[r²SCAN] AlHf3N (space group Cmcm): root mean square Fermi speed = 0.46 ×10⁶ m/s, coupling weighted logarithmic mean phonon energy = 18 meV, coupling weighted root mean square phonon energy = 27 meV, lambda times mean square phonon energy = 290 meV², phonon energy below which half of lambda lies = 15 meV, highest phonon energy = 66 meV